Calculated properties

- NbZrN2 (P-6m2): LDA calculated band gap 0.00 eV
- InCl3 (C2/m): PBE calculated band gap 3.54 eV
- In2GaBSb4 (I-42m): AM05 calculated band gap 0.00 eV
- CsRbNaBi (P-3m1): HSE06 calculated band gap 0.50 eV